1. G-phase Nb6Co16Si7: r2SCAN meta-GGA niobium electric field gradient (Vzz) 3.63 ×10²¹ V/m², quadrupole asymmetry parameter for niobium 0.00, size of the Nb NMR quadrupolar coupling CQ 28.1 MHz, max. NQR freq. (Nb) 4.69 MHz
2. LiEuMo2O8 in No. 13: r2SCAN meta-GGA lithium electric field gradient (Vzz) -0.122 ×10²¹ V/m², quadrupole asymmetry parameter for lithium 0.92, size of the Li NMR quadrupolar coupling CQ 0.118 MHz, max. NQR freq. (Li) 0.067 MHz, molybdenum electric field gradient (Vzz) 13.9 ×10²¹ V/m², quadrupole asymmetry parameter for molybdenum 0.90
3. Ca2SnRuO6 in No. 14: r2SCAN meta-GGA calcium electric field gradient (Vzz) -2.64 ×10²¹ V/m², quadrupole asymmetry parameter for calcium 0.46, size of the Ca NMR quadrupolar coupling CQ 2.61 MHz, max. NQR freq. (Ca) 0.546 MHz, tin electric field gradient (Vzz) 6.60 ×10²¹ V/m², quadrupole asymmetry parameter for tin 0.45
4. C4H6F4Li2N2O11S4 in P-1, C 1s core level: HSE06 hybrid DFT binding energy relative to the valence band maximum 283.41 eV
5. Y2Ir3Cu in No. 166: r2SCAN meta-GGA unscreened intraband plasma energy 4.00 eV, lowest plasmon energy 13.74 eV, LSPR quality factor −ε′/ε″ (λ = 633 nm) 0.12, solar absorptance αs (opaque) 38 %, T_vis of a 10 nm film 21 %, spectral extent of optical hyperbolicity 0.00 eV
6. BaSi6ON8 in No. 44, S_N defect, site 4c at 0.23 0 0.44: HSE06 hybrid DFT (+/-) CTL above the VBM 4.41 eV, (+/-) CTL below the CBM 1.21 eV
7. Hf3IrCu2Al3 in P-62m: r2SCAN meta-GGA computed band-gap energy 0.00 eV
8. Hf2ZrRh3 in No. 123: r2SCAN meta-GGA hafnium electric field gradient (Vzz) 1.24 ×10²¹ V/m², quadrupole asymmetry parameter for hafnium 0.00, size of the Hf NMR quadrupolar coupling CQ 101 MHz, max. NQR freq. (Hf) 21.7 MHz, zirconium electric field gradient (Vzz) -5.17 ×10²¹ V/m², quadrupole asymmetry parameter for zirconium 0.00
9. YCo2GeB in I4mm: HSE06 hybrid DFT computed band-gap energy 0.00 eV
10. La4SnAs2Se in No. 10: r2SCAN+rVV10 stiffness coefficient c46 19.0 GPa
11. CsCaInS3 in No. 15: Meep, on r2SCAN with the gap of HSE06 wire-grid polarizer extinction ratio at 193 nm 36.1 dB, wire-grid polarizer transmittance at 193 nm 26 %
12. YAuS2 in No. 166, P_S defect: HSE06 hybrid DFT (+/0) CTL above the VBM 0.37 eV, (+/0) CTL below the CBM 2.39 eV, (0/-) CTL above the VBM 0.96 eV, (0/-) CTL below the CBM 1.80 eV
13. CuAlTe1.792Se0.208 in I-42d, random alloy: r2SCAN+rVV10 average volume per atom 26.4 Å3/atom
14. Ag3BiTe3 in No. 148: r2SCAN+rVV10 me* (DOS) 1.2 m0, effective conduction band density of states (300 K) 3.1e+19 per cm³, energy separation between the two lowest conduction bands 0.19 eV, mh* 0.52 m0, density-of-states mass md* for holes 2.1 m0, valence-band effective DOS at 300 K 7.5e+19 per cm³
15. holmium nitride (100)/gallium arsenide (100) stack, lattice match 2: r2SCAN+rVV10 W_sep 1.24 J m-2, closest atomic contact across the interface 1.94 Å, interfacial dipole energy -1.61 eV
16. CaCrF6 in R-3: r2SCAN+U (remark: the magnetic order is undecided) site magnetic moment (max.) 1.64 Bohr magnetons, saturation magnetic polarisation Js 0.20 T, energetic preference for ferromagnetism over the lowest-lying alternative ordering 0.0 meV per magnetic atom